TaFeCoZn in F-43m was studied in r²SCAN, where its cell volume equals 209.0 Å³, its number of atoms in the cell equals 16 and its volume per atom equals 13.06 Å³.
YSc3O6 in C2/c was studied in GGA-PBE, where its cell volume equals 557.6 Å³ and its number of atoms in the cell equals 40.
Within GGA-PBEsol, YNi2 in Fd-3m is found to have a cell volume of 353.1 Å³ and a number of formula units Z of 8.
K2LiDyCl6 in R3 was studied in r2SCAN+rVV10, where its cell volume (hexagonal axes) equals 842.7 Å³ and its number of formula units Z equals 3.
ThPaC2 in R-3m was studied in r²SCAN, where its cell volume (hexagonal axes) equals 214.0 Å³, its number of formula units Z equals 3 and its volume per atom equals 17.83 Å³.
Within LDA, CaCu2In in P4/mmm is found to have a cell volume of 70.98 Å³, a number of atoms in the cell of 4 and a volume per atom of 17.75 Å³.
Within r²SCAN, Pb4As2O in I4mm is found to have a cell volume (14 atoms) of 370.9 Å³.
Zr3Cu4Ge2 in P-62m was studied in GGA-PBEsol, where its cell volume equals 139.5 Å³ and its number of formula units Z equals 1.
Within r²SCAN, Li4Ca3Si2N6 in C2/m is found to have a cell volume (Z = 2) of 335.1 Å³.
Within r2SCAN+U+rVV10, CoO (cobalt monoxide) in P42/mnm is found to have a cell volume of 99.20 Å³, a number of formula units Z of 4 and a volume per atom of 12.40 Å³.
Within r²SCAN, Cd3TeO6 (cadmium orthotellurate) in P21/c is found to have a cell volume of 251.0 Å³ and a number of atoms in the cell of 20.
GeBi2Te4 in R3m was studied in optB88-vdW, where its cell volume (hexagonal axes) equals 728.9 Å³, its number of atoms in the cell equals 21 and its volume per atom equals 34.71 Å³.
Cs2KAl3Bi3H3 in R3 was studied in HSE06, where its cell volume (hexagonal axes, Z = 3) equals 1052 Å³.
Within OFR2, MgY2Cu in P4/mmm is found to have a cell volume (4 atoms) of 94.81 Å³.
Na3La2ScSe6 in C2/m was studied in r2SCAN+rVV10, where its cell volume equals 631.0 Å³ and its number of formula units Z equals 2.
Within vdW-DF-C09, In2CuAu3Sn3 in P3m1 is found to have a cell volume of 205.7 Å³, a number of formula units Z of 1 and a volume per atom of 22.85 Å³.
La2ScAlO6 in P4/mmm was studied in r²SCAN, where its cell volume equals 121.1 Å³ and its number of formula units Z equals 1.
Within GGA-PBE, MgLa6In in Cm is found to have a cell volume (16 atoms) of 540.3 Å³ and a volume per atom of 33.77 Å³.
Within r²SCAN, Pd5AlTe in P4/mmm is found to have a cell volume of 117.0 Å³ and a number of atoms in the cell of 7.
Ni2In3Sn in Fmm2 was studied in r²SCAN, where its cell volume equals 442.8 Å³ and its number of atoms in the cell equals 24.
TaIr in P4/mmm was studied in vdW-DF3-opt1, where its cell volume (Z = 1) equals 31.46 Å³.
ZrAs2 (zirconium diarsenide) in Pnma was studied in PET-OMat-S (machine-learned potential), where its cell volume equals 231.9 Å³ and its number of formula units Z equals 4.
Within r2SCAN+rVV10, Si2Sb2Te in P21/m is found to have a cell volume of 590.6 Å³ and a number of atoms in the cell of 20.
Within LDA, WPt in Pmma is found to have a cell volume of 59.32 Å³ and a number of formula units Z of 2.